r2SCAN gives monoclinic TiHf2N2 (C2/m, no. 12) a C46 of -5.3 GPa. r2SCAN predicts that orthorhombic PtYbGe (Pnma, no. 62) has a C11 of 143 GPa, a C12 of 71.2 GPa, a C13 of 76.6 GPa, a C22 of 208 GPa, a C23 of 110 GPa and a C33 of 191 GPa. r2SCAN gives hexagonal NbTaCAs (P-6m2, no. 187) a C11 of 361 GPa, a C12 of 124 GPa, a C13 of 166 GPa, a C33 of 391 GPa and a C44 of 177 GPa. r2SCAN gives monoclinic RuCaF5 (P21/c, no. 14) a C11 of 58.9 GPa, a C12 of 58.9 GPa, a C13 of 32.5 GPa, a C22 of 108 GPa, a C23 of 35.6 GPa and a C33 of 89.5 GPa. r²SCAN+rVV10 predicts that orthorhombic BiMg6Sb (Amm2, no. 38) (remark: elastically unstable) has a C44 of -2.1 GPa, a C55 of 18.4 GPa and a C66 of 8.0 GPa. r²SCAN+U+rVV10 predicts that monoclinic C6H12CaMnO12 (C2/c, no. 15) has a C44 of 17.6 GPa, a C55 of 9.4 GPa, a C66 of 12.3 GPa, a C15 of -3.2 GPa, a C25 of 5.0 GPa and a C35 of -0.9 GPa. r2SCAN gives monoclinic Zr2Na5F13 (C2/m, no. 12) a C11 of 83.6 GPa, a C12 of 28.0 GPa, a C13 of 36.9 GPa, a C22 of 99.9 GPa, a C23 of 26.4 GPa and a C33 of 98.1 GPa. r2SCAN gives LaOsGe3 (I4mm) a C11 of 202 GPa, a C12 of 52.5 GPa, a C13 of 72.2 GPa, a C33 of 173 GPa, a C44 of 48.6 GPa and a C66 of 55.9 GPa. r2SCAN gives orthorhombic PtNiMnV (Pmmm, no. 47) a C11 of 244 GPa, a C12 of 141 GPa, a C13 of 137 GPa, a C22 of 248 GPa, a C23 of 130 GPa and a C33 of 318 GPa. r2SCAN gives tetragonal In2MoTi5 (I4/mmm, no. 139) a C11 of 215 GPa, a C12 of 71.8 GPa, a C13 of 92.3 GPa, a C33 of 170 GPa, a C44 of 58.1 GPa and a C66 of 46.6 GPa. r2SCAN gives orthorhombic TiMgYS4 (Imma, no. 74) a C11 of 103 GPa, a C12 of 42.3 GPa, a C13 of 56.2 GPa, a C22 of 121 GPa, a C23 of 62.7 GPa and a C33 of 102 GPa. r2SCAN predicts that trigonal AlCuNiHf (P-3m1, no. 164) has a C11 of 277 GPa, a C12 of 103 GPa, a C13 of 93.7 GPa, a C33 of 267 GPa, a C44 of 80.3 GPa and a C14 of -13.2 GPa. r2SCAN gives tetragonal SnAu2Sb (P4/mmm, no. 123) a C11 of 116 GPa, a C12 of 99.4 GPa, a C13 of 44.6 GPa, a C33 of 169 GPa, a C44 of 4.9 GPa and a C66 of 65.5 GPa. r²SCAN+U predicts that triclinic V2O3F3 (P1, no. 1) has a C24 of -14.8 GPa, a C25 of 0.2 GPa, a C26 of 1.4 GPa, a C34 of 7.2 GPa, a C35 of -4.0 GPa and a C36 of -5.6 GPa. r2SCAN gives orthorhombic RuSc3C4 (Immm, no. 71) a C11 of 262 GPa, a C12 of 147 GPa, a C13 of 86.3 GPa, a C22 of 396 GPa, a C23 of 134 GPa and a C33 of 388 GPa. r2SCAN gives hexagonal Ga2V6P (P-62m, no. 189) a C11 of 242 GPa, a C12 of 91.8 GPa, a C13 of 49.9 GPa, a C33 of 166 GPa and a C44 of 95.9 GPa. r²SCAN+U gives triclinic SnInFe2O6 (P1, no. 1) a C45 of -8.9 GPa, a C46 of 6.9 GPa and a C56 of -5.7 GPa. r2SCAN predicts that RhV3O9 (C2/c) has a C44 of 20.7 GPa, a C55 of 40.2 GPa, a C66 of 39.1 GPa, a C15 of -5.5 GPa, a C25 of 8.7 GPa and a C35 of 7.3 GPa. r2SCAN gives triclinic BiLaCaBaO6 (P-1, no. 2) a C44 of 39.8 GPa, a C55 of 42.5 GPa, a C66 of 61.7 GPa, a C14 of 9.7 GPa, a C15 of -5.9 GPa and a C16 of 16.3 GPa. r²SCAN+rVV10 gives monoclinic Ta2Ag3Cs3S8 (C2, no. 5) a C46 of -0.9 GPa. r2SCAN predicts that CoGaGe2 (Cmcm) has a C44 of 70.0 GPa, a C55 of 62.8 GPa and a C66 of 35.7 GPa. r²SCAN+rVV10 gives tetragonal HfBa2Se4 (I4/mmm, no. 139) a C11 of 114 GPa, a C12 of 23.4 GPa, a C13 of 27.7 GPa, a C33 of 104 GPa, a C44 of 19.1 GPa and a C66 of 23.3 GPa. r2SCAN predicts that hexagonal Ga2Rh3Mg3B (P-62m, no. 189) has a C11 of 213 GPa, a C12 of 104 GPa, a C13 of 94.8 GPa, a C33 of 162 GPa and a C44 of 72.6 GPa. r²SCAN+rVV10 gives C28H28Cl2Sn2 (P-1) a C44 of 6.2 GPa, a C55 of 5.1 GPa, a C66 of 6.5 GPa, a C14 of 1.2 GPa, a C15 of 0.5 GPa and a C16 of 0.0 GPa. r²SCAN+rVV10 gives monoclinic ZrInCuTe3 (P21/m, no. 11) a C46 of -4.4 GPa. r2SCAN gives cubic Pd7Fe (Fm-3m, no. 225) a C11 of 239 GPa, a C12 of 160 GPa and a C44 of 83.6 GPa. r2SCAN predicts that La2Rh4Ge3P (P-4m2) has a C11 of 221 GPa, a C12 of 97.8 GPa, a C13 of 109 GPa, a C33 of 203 GPa, a C44 of 63.4 GPa and a C66 of 46.8 GPa. r2SCAN predicts that monoclinic GaRhLa3 (C2/m, no. 12) has a C44 of 20.2 GPa, a C55 of 15.6 GPa, a C66 of 11.2 GPa, a C15 of 4.9 GPa, a C25 of -5.0 GPa and a C35 of -0.1 GPa. r2SCAN predicts that monoclinic HgCu2SiSe2S2 (C2, no. 5) has a C46 of -1.5 GPa. r2SCAN predicts that monoclinic Nb2La5O12 (C2/m, no. 12) has a C11 of 236 GPa, a C12 of 95.6 GPa, a C13 of 109 GPa, a C22 of 235 GPa, a C23 of 91.7 GPa and a C33 of 210 GPa. r2SCAN predicts that orthorhombic silica (C2221, no. 20) has a C44 of 34.7 GPa, a C55 of 26.6 GPa and a C66 of 16.0 GPa. r²SCAN+rVV10 and r²SCAN predicts that orthorhombic Bi2MgCaBa (Cmc21, no. 36) has a C11 of 76.1 GPa, a C12 of 31.2 GPa, a C13 of 18.8 GPa, a C22 of 63.3 GPa, a C23 of 12.5 GPa and a C33 of 54.3 GPa.